Simulation summary

DFT-HSE06 gives TlAgSrF6 in P42nm a computed bandgap energy of 2.79 eV.

DFT-r2SCAN predicts that the (010) surface of SrW₂O₆ in C2/m (slab thickness = 4.4 Å) has a computed bandgap energy of 3.00 eV.